r2SCAN with spin–orbit coupling predicts that Ag2 O6 Te1 Zn2 (space group No. 12) (remark: The undoped crystal's own electrons and holes change the coefficient by 10 μV/K or more up to 10¹⁸ per cm³ at 900 K, and the second set's often at heavier doping and lower temperature too. Those values hang on the gap, and on giving electrons and holes the same relaxation time. r2SCAN usually makes a gap too narrow. HSE06 gives these bands a gap of 2.12 eV) has a thermoelectric power of the undoped crystal along its lowest-resistivity direction at 600 K of -693 μV/K, a thermoelectric power of the undoped crystal along its lowest-resistivity direction at 900 K of -510 μV/K, an undoped Seebeck coefficient along the second-best conducting direction at 600 K of -519 μV/K, an undoped Seebeck coefficient along the second-best conducting direction at 900 K of -356 μV/K, a zero-doping Seebeck coefficient at 600 K in the third most conductive principal direction of -518 μV/K and a zero-doping Seebeck coefficient at 900 K in the third most conductive principal direction of -346 μV/K.